Calculated properties

cubic InCaLi2 [Fm-3m, no. 225] by DFT-r2SCAN => electrons per atom (filled shells, In 5s) 1.5, band centre from the Fermi level (filled shells, In 5s) -5.11 eV, electrons per atom (filled shells, In 5p) 3.6, band centre from the Fermi level (filled shells, In 5p) -0.98 eV
YbGaAl [P63/mmc] by DFT-r2SCAN => electrons per atom (filled shells, Yb 5d) 2.0, band centre from the Fermi level (filled shells, Yb 5d) -3.15 eV, electrons per atom (filled shells, Yb 4f) 13.7, band centre from the Fermi level (filled shells, Yb 4f) -0.35 eV, electrons per atom (filled shells, Ga 4s) 0.9, band centre from the Fermi level (filled shells, Ga 4s) -6.97 eV
Ni2ZrSi [P63/mmc] by DFT-r2SCAN => electrons per atom (filled shells, Ni 3d) 8.8, band centre from the Fermi level (filled shells, Ni 3d) -2.58 eV, electrons per atom (filled shells, Zr 4d) 3.1, band centre from the Fermi level (filled shells, Zr 4d) -2.81 eV, electrons per atom (filled shells, Si 3p) 3.2, band centre from the Fermi level (filled shells, Si 3p) -3.98 eV
rhombohedral Al6Ga12Mg [R-3, no. 148] by DFT-r2SCAN => electrons per atom (filled shells, Ga 4s) 1.2, band centre from the Fermi level (filled shells, Ga 4s) -5.49 eV, electrons per atom (filled shells, Ga 4p) 2.0, band centre from the Fermi level (filled shells, Ga 4p) -4.39 eV, electrons per atom (filled shells, Al 3p) 1.8, band centre from the Fermi level (filled shells, Al 3p) -4.91 eV
tetragonal Cu5La4Sb8 [P4mm, no. 99] by DFT-r2SCAN => electrons per atom (filled shells, La 5d) 2.2, band centre from the Fermi level (filled shells, La 5d) -2.82 eV, electrons per atom (filled shells, La 4f) 0.2, band centre from the Fermi level (filled shells, La 4f) -1.60 eV, electrons per atom (filled shells, Cu 3d) 9.8, band centre from the Fermi level (filled shells, Cu 3d) -3.28 eV
tetragonal In2ZnHf [P4/mmm, no. 123] by DFT-r2SCAN => electrons per atom (filled shells, In 5p) 2.4, band centre from the Fermi level (filled shells, In 5p) -3.95 eV
hexagonal AuPd2Mg3Y3 [P-62m, no. 189] by DFT-r2SCAN => electrons per atom (filled shells, Y 4d) 2.2, band centre from the Fermi level (filled shells, Y 4d) -1.98 eV, electrons per atom (filled shells, Pd 4d) 9.4, band centre from the Fermi level (filled shells, Pd 4d) -3.43 eV, electrons per atom (filled shells, Au 5d) 9.7, band centre from the Fermi level (filled shells, Au 5d) -5.40 eV
monoclinic C11H17NO2 [P2_1, no. 4] by r2SCAN+rVV10 => electrons per atom (filled shells, C 2p) 2.9, band centre from the valence band top (filled shells, C 2p) -4.38 eV, electrons per atom (filled shells, H 1s) 0.7, band centre from the valence band top (filled shells, H 1s) -5.24 eV, electrons per atom (filled shells, O 2p) 4.8, band centre from the valence band top (filled shells, O 2p) -3.65 eV
hexagonal Ru3Ta [P6_3/mmc, no. 194] by DFT-r2SCAN => electrons per atom (filled shells, Ta 5d) 3.7, band centre from the Fermi level (filled shells, Ta 5d) -2.92 eV, electrons per atom (filled shells, Ru 4d) 7.2, band centre from the Fermi level (filled shells, Ru 4d) -2.70 eV
Be3Mn4Si3O12S [P-43n] by r2SCAN+U => electrons per atom (filled shells, Mn 3d) 5.2, band centre from the valence band top (filled shells, Mn 3d) -2.05 eV, electrons per atom (filled shells, Si 3p) 0.9, band centre from the valence band top (filled shells, Si 3p) -5.06 eV, electrons per atom (filled shells, O 2p) 5.2, band centre from the valence band top (filled shells, O 2p) -3.61 eV
orthorhombic Pd2Hf3Si3 [Cmcm, no. 63] by DFT-r2SCAN => electrons per atom (filled shells, Hf 5d) 3.1, band centre from the Fermi level (filled shells, Hf 5d) -2.52 eV, electrons per atom (filled shells, Pd 4d) 9.2, band centre from the Fermi level (filled shells, Pd 4d) -4.45 eV, electrons per atom (filled shells, Si 3p) 3.0, band centre from the Fermi level (filled shells, Si 3p) -3.87 eV
tetragonal ZnPtTi2 [I4/mmm, no. 139] by DFT-r2SCAN => electrons per atom (filled shells, Ti 3d) 3.0, band centre from the Fermi level (filled shells, Ti 3d) -1.77 eV, electrons per atom (filled shells, Pt 5d) 9.0, band centre from the Fermi level (filled shells, Pt 5d) -3.96 eV, electrons per atom (filled shells, Zn 3d) 9.9, band centre from the Fermi level (filled shells, Zn 3d) -7.35 eV
monoclinic C2H8NO5P [P2_1/c, no. 14] by r2SCAN+rVV10 => electrons per atom (filled shells, O 2p) 4.9, band centre from the valence band top (filled shells, O 2p) -2.73 eV, electrons per atom (filled shells, N 2p) 4.2, band centre from the valence band top (filled shells, N 2p) -6.61 eV
sodalite-type tetracalcium trialuminate by DFT-r2SCAN => electrons per atom (filled shells, Al 3p) 0.7, band centre from the valence band top (filled shells, Al 3p) -2.60 eV, electrons per atom (filled shells, O 2p) 5.3, band centre from the valence band top (filled shells, O 2p) -1.50 eV
monoclinic Ga2YBO6 [C2/c, no. 15] by DFT-r2SCAN => electrons per atom (filled shells, Y 4d) 1.1, band centre from the valence band top (filled shells, Y 4d) -2.44 eV, electrons per atom (filled shells, Ga 4s) 0.5, band centre from the valence band top (filled shells, Ga 4s) -5.63 eV, electrons per atom (filled shells, Ga 4p) 0.8, band centre from the valence band top (filled shells, Ga 4p) -3.36 eV
tetragonal Zn2AgPd9 [P4/mmm, no. 123] by DFT-r2SCAN => electrons per atom (filled shells, Pd 4d) 9.4, band centre from the Fermi level (filled shells, Pd 4d) -2.52 eV, electrons per atom (filled shells, Ag 4d) 9.8, band centre from the Fermi level (filled shells, Ag 4d) -4.42 eV, electrons per atom (filled shells, Zn 3d) 10, band centre from the Fermi level (filled shells, Zn 3d) -6.99 eV
orthorhombic Au2Pd5Zr [Pbam, no. 55] by DFT-r2SCAN => electrons per atom (filled shells, Zr 4d) 2.8, band centre from the Fermi level (filled shells, Zr 4d) -3.49 eV, electrons per atom (filled shells, Pd 4d) 9.3, band centre from the Fermi level (filled shells, Pd 4d) -2.77 eV, electrons per atom (filled shells, Au 5d) 9.6, band centre from the Fermi level (filled shells, Au 5d) -4.77 eV
spinel magnesium scandium selenide by DFT-r2SCAN => electrons per atom (filled shells, Sc 3d) 1.6, electrons per atom (filled shells, Se 4p) 5.0, band centre from the valence band top (filled shells, Se 4p) -2.05 eV
monoclinic NpCoCa2O6 [P2_1/c, no. 14] by r2SCAN+U => electrons per atom (filled shells, O 2p) 4.9, band centre from the valence band top (filled shells, O 2p) -2.62 eV
hexagonal AuY4C2Sb [P-6m2, no. 187] by DFT-r2SCAN => electrons per atom (filled shells, Y 4d) 1.9, electrons per atom (filled shells, Au 5d) 9.6, band centre from the Fermi level (filled shells, Au 5d) -5.17 eV, electrons per atom (filled shells, C 2p) 3.4, band centre from the Fermi level (filled shells, C 2p) -1.84 eV, electrons per atom (filled shells, Sb 5s) 1.6
tetragonal PuRb4O5 [I4, no. 79] by r2SCAN+U => electrons per atom (filled shells, O 2p) 4.8, band centre from the valence band top (filled shells, O 2p) -2.05 eV
MoPt2Ge2Si [Pmc21] by DFT-r2SCAN => electrons per atom (filled shells, Mo 4d) 5.6, band centre from the Fermi level (filled shells, Mo 4d) -2.88 eV, electrons per atom (filled shells, Pt 5d) 8.9, band centre from the Fermi level (filled shells, Pt 5d) -4.37 eV, electrons per atom (filled shells, Ge 4s) 1.4, band centre from the Fermi level (filled shells, Ge 4s) -9.49 eV
orthorhombic Rh2PdZnO6 [Cmmm, no. 65] by DFT-r2SCAN => electrons per atom (filled shells, Zn 3d) 9.9, band centre from the Fermi level (filled shells, Zn 3d) -5.62 eV, electrons per atom (filled shells, Pd 4d) 8.3, band centre from the Fermi level (filled shells, Pd 4d) -2.92 eV, electrons per atom (filled shells, Rh 4d) 7.0, band centre from the Fermi level (filled shells, Rh 4d) -3.00 eV
orthorhombic Au4Pt3Sr2 [Fmmm, no. 69] by DFT-r2SCAN => electrons per atom (filled shells, Pt 5d) 9.2, band centre from the Fermi level (filled shells, Pt 5d) -2.83 eV, electrons per atom (filled shells, Au 5d) 9.8, band centre from the Fermi level (filled shells, Au 5d) -4.18 eV
Sr2Pd3Si2 [C2/m] by DFT-r2SCAN => electrons per atom (filled shells, Pd 4d) 9.4, band centre from the Fermi level (filled shells, Pd 4d) -3.41 eV, electrons per atom (filled shells, Si 3p) 3.2, band centre from the Fermi level (filled shells, Si 3p) -2.87 eV
monoclinic Au2IrRuLa6 [P2_1/c, no. 14] by DFT-r2SCAN => electrons per atom (filled shells, Ir 5d) 8.0, band centre from the Fermi level (filled shells, Ir 5d) -2.98 eV, electrons per atom (filled shells, Au 5d) 9.5, band centre from the Fermi level (filled shells, Au 5d) -4.98 eV
SrYIr4 [F-43m] by DFT-r2SCAN => electrons per atom (filled shells, Y 4d) 2.1, band centre from the Fermi level (filled shells, Y 4d) -2.79 eV, electrons per atom (filled shells, Ir 5d) 8.1, band centre from the Fermi level (filled shells, Ir 5d) -2.72 eV
tetragonal RuHf2B2 [P4/mbm, no. 127] by DFT-r2SCAN => electrons per atom (filled shells, Hf 5d) 2.9, band centre from the Fermi level (filled shells, Hf 5d) -3.20 eV, electrons per atom (filled shells, Ru 4d) 7.2, band centre from the Fermi level (filled shells, Ru 4d) -2.99 eV, electrons per atom (filled shells, B 2p) 2.6, band centre from the Fermi level (filled shells, B 2p) -3.40 eV
orthorhombic Co2V4Si5 [Ibam, no. 72] by DFT-r2SCAN => electrons per atom (filled shells, V 3d) 4.1, band centre from the Fermi level (filled shells, V 3d) -2.06 eV, electrons per atom (filled shells, Co 3d) 8.0, band centre from the Fermi level (filled shells, Co 3d) -2.24 eV, electrons per atom (filled shells, Si 3p) 2.9, band centre from the Fermi level (filled shells, Si 3p) -4.45 eV
cubic VMgO2 [Fd-3m, no. 227] by r2SCAN+U => electrons per atom (filled shells, V 3d) 3.6, band centre from the valence band top (filled shells, V 3d) -1.58 eV, electrons per atom (filled shells, O 2p) 5.3, band centre from the valence band top (filled shells, O 2p) -5.48 eV
orthorhombic NiCe [Cmcm, no. 63] by DFT-r2SCAN => electrons per atom (filled shells, Ce 5d) 2.6, band centre from the Fermi level (filled shells, Ce 5d) -2.04 eV, electrons per atom (filled shells, Ce 4f) 1.1, band centre from the Fermi level (filled shells, Ce 4f) -0.59 eV, electrons per atom (filled shells, Ni 3d) 8.8, band centre from the Fermi level (filled shells, Ni 3d) -2.11 eV
triclinic C7H8O3 [P-1, no. 2] by r2SCAN+rVV10 => electrons per atom (filled shells, C 2p) 2.7, band centre from the valence band top (filled shells, C 2p) -5.30 eV, electrons per atom (filled shells, H 1s) 0.7, band centre from the valence band top (filled shells, H 1s) -5.68 eV, electrons per atom (filled shells, O 2p) 4.4, band centre from the valence band top (filled shells, O 2p) -4.59 eV